Q: What does SevenNet-l3i5 (machine-learned potential) give for Cu2 Hf1 Zr3 in Cm, #8 (remark: doubtful: it relaxed to a cell whose proportions differ from the given one's by over 8%)?
A: The volume of the conventional unit cell (12 atoms) is 234.2 Å³.

Task: estimate the DFT (r2SCAN) result for B4 Hf1 Ta2 in Immm, #71.
Answer: unit cell volume (14 atoms) 148.8 Å³ and volume per atom 10.63 Å³

Q: What does rev-vdW-DF2 give for Cl2 Nb1 Se2 in C2/m, #12?
A: The conventional cell volume (Z = 4) is 474.2 Å³.

Task: estimate the DFT (PBE) result for Hf3 Lu2 O12 Sc2 in P1, #1.
Answer: cell volume 232.9 Å³, number of atoms in the cell 19 and volume per atom 12.26 Å³

Q: What does DFT (r2SCAN) give for Fe2Ni3Zn in Cmmm?
A: The conventional cell volume is 138.2 Å³ and the number of atoms in the cell is 12.

Task: estimate the BEEF-vdW result for Cd5 S3 Te2 in Imm2, #44.
Answer: volume of the unit cell (20 atoms) 609.0 Å³

Task: estimate the DFT (r2SCAN) result for HfV3SiC2 in Cmcm.
Answer: cell volume 336.2 Å³ and number of formula units Z 4

Q: What does r2SCAN+rVV10 give for Mg1 Rb1 Sc1 Se3 in P21/m, #11?
A: The volume of the conventional unit cell is 340.3 Å³ and the number of atoms in the cell is 12.

Q: What does PET-OMat-S (machine-learned potential) give for Ag2 Cu1 Ni3 in P3m1, #156?
A: The unit cell volume (Z = 2) is 160.3 Å³.

Task: estimate the DFT (r2SCAN) result for H6 Mg2 Ru1 in P-3, #147.
Answer: unit cell volume 97.83 Å³, number of formula units Z 1 and volume per atom 10.87 Å³

Q: What does r2SCAN+D3(BJ) give for S1 Se5 in P1, #1?
A: The unit cell volume (6 atoms) is 160.5 Å³.

Q: What does hybrid DFT (HSE06) give for I6 In1 K2 Sc1 in R3, #146?
A: The cell volume V (hexagonal axes, 30 atoms) is 1372 Å³.

Task: estimate the PET-OMat-S (machine-learned potential) result for As2 Ca1 Ni2 in I4/mmm, #139.
Answer: unit cell volume 166.7 Å³ and number of atoms in the cell 10

Q: What does r2SCAN+U give for Ba1 Ca1 Fe1 O6 Sr1 in F-43m, #216?
A: The conventional cell volume is 541.2 Å³ and the number of atoms in the cell is 40.

Task: estimate the PET-MAD-S 1.6 (machine-learned potential) result for Ge1 Pd2 Si1 in P21, #4.
Answer: unit cell volume 122.1 Å³ and number of atoms in the cell 8

Task: estimate the DFT (r2SCAN) result for La1 Mg2 Sn2 in P4/mmm, #123.
Answer: unit cell volume (Z = 1) 134.1 Å³

Task: estimate the DFT (r2SCAN) result for As3 Ga2 In2 P1 in Fmm2, #42.
Answer: unit-cell volume 794.7 Å³ and number of formula units Z 4

Task: estimate the MACE-MPA-0+D3(BJ) (machine-learned potential) result for Hf1 Pt3 S6 Se2 in P3m1, #156.
Answer: volume of the conventional unit cell (Z = 1) 237.7 Å³

Task: estimate the DFT (r2SCAN) result for Ba3 Mg8 Sr1 in R3m, #160.
Answer: unit cell volume (hexagonal axes) 1206 Å³ and number of atoms in the cell 36

Task: estimate the SevenNet-l3i5 (machine-learned potential) result for Ta5Cr4 in I4/mmm.
Answer: unit cell volume 276.7 Å³ and number of atoms in the cell 18

Task: estimate the DFT (r2SCAN) result for Al12 Hf1 Zr3 in Amm2, #38.
Answer: unit cell volume 547.2 Å³, number of formula units Z 2 and volume per atom 17.10 Å³

Q: What does MACE-MPA-0 (machine-learned potential) give for Hf1 O8 Ti2 Zr1 in P2, #3?
A: The volume of the unit cell is 158.2 Å³, the number of formula units Z is 1 and the volume per atom is 13.19 Å³.

Q: What does MACE-MPA-0 (machine-learned potential) give for Hf3 La4 O14 Ti1 in R-3m, #166?
A: The volume of the unit cell (hexagonal axes) is 924.9 Å³, the number of atoms in the cell is 66 and the volume per atom is 14.01 Å³.

Task: estimate the MACE-MPA-0 (machine-learned potential) result for Fe1 O6 Sr2 Ti1 in Fm-3m, #225.
Answer: unit cell volume (40 atoms) 496.0 Å³